Within HSE06 with spin–orbit coupling, the InxAl1−xAs (x = 0.6875)–In0.4375Ga0.5625As0.75Sb0.25 heterointerface on a (110) InP substrate is found to have a conduction-band edge of In0.4375Ga0.5625As0.75Sb0.25 above that of In0.6875Al0.3125As of -0.158 eV, a valence-band edge of In0.6875Al0.3125As above that of In0.4375Ga0.5625As0.75Sb0.25 of -0.394 eV, a calculated bandgap of In0.6875Al0.3125As of 1.024 eV and a calculated bandgap of In0.4375Ga0.5625As0.75Sb0.25 of 0.473 eV.
Within a dielectric-dependent hybrid with spin–orbit coupling, PbHfO3/YScO3 on PrScO3(001) (remark: this method failed a lab check: barrier for electrons) is found to have a conduction-band edge of YScO3 above that of PbHfO3 of 2.146 eV.
β-Al1.25Ga0.75O3/β-Ga2O3 on β-Al1.25Ga0.75O3(010) was studied in a dielectric-dependent hybrid with spin–orbit coupling, where its conduction-band edge of β-Ga2O3 above that of β-Al1.25Ga0.75O3 equals -1.41 eV, its calculated bandgap of β-Al1.25Ga0.75O3 equals 6.74 eV and its calculated bandgap of β-Ga2O3 equals 5.26 eV.
the In0.5Ga0.5As0.3125P0.6875–In0.1875Al0.0625Ga0.75P heterointerface on a (110) GaAs substrate was studied in HSE06 with spin–orbit coupling, where its conduction-band edge of In0.1875Al0.0625Ga0.75P above that of In0.5Ga0.5As0.3125P0.6875 equals 0.209 eV, its valence-band edge of In0.5Ga0.5As0.3125P0.6875 above that of In0.1875Al0.0625Ga0.75P equals 0.219 eV, its calculated bandgap of In0.5Ga0.5As0.3125P0.6875 equals 1.55 eV and its calculated bandgap of In0.1875Al0.0625Ga0.75P equals 1.97 eV.
the InAs1−xPx (x = 0.625)–InAs1−xPx (x = 0.875) heterointerface on a (001) InP substrate was studied in HSE06 with spin–orbit coupling, where its conduction-band edge of InAs0.125P0.875 above that of InAs0.375P0.625 equals 0.115 eV, its valence-band edge of InAs0.375P0.625 above that of InAs0.125P0.875 equals 0.163 eV, its calculated bandgap of InAs0.375P0.625 equals 0.956 eV and its calculated bandgap of InAs0.125P0.875 equals 1.234 eV.
Within a dielectric-dependent hybrid with spin–orbit coupling, the LaInO3–SrZrO3 heterointerface on a (001) LaInO3 substrate (remark: this method failed a lab check: barrier for electrons) is found to have a conduction-band edge of SrZrO3 above that of LaInO3 of 0.493 eV.
Within HSE06 with spin–orbit coupling, the HgxZn1−xTe (x = 0.6875)–Cd0.875Mg0.125Se0.375Te0.625 heterointerface on a (001) CdTe substrate is found to have a conduction-band edge of Cd0.875Mg0.125Se0.375Te0.625 above that of Hg0.6875Zn0.3125Te of 0.538 eV, a valence-band edge of Hg0.6875Zn0.3125Te above that of Cd0.875Mg0.125Se0.375Te0.625 of 0.519 eV, a calculated bandgap of Hg0.6875Zn0.3125Te of 0.176 eV and a calculated bandgap of Cd0.875Mg0.125Se0.375Te0.625 of 1.23 eV.
the SrSnO3–CaZrxSn1−xO3 (x = 0.25) heterointerface on a (001) SrSnO3 substrate was studied in a dielectric-dependent hybrid with spin–orbit coupling (remark: this method failed a lab check: barrier for electrons), where its conduction-band edge of CaZr0.25Sn0.75O3 above that of SrSnO3 equals 1.089 eV.